DFT results

Al6C6Cr6Mn2Y3Zr (Cm) was studied in r2SCAN, where its volume of the unit cell equals 651.8 Å³ and its number of formula units Z equals 2.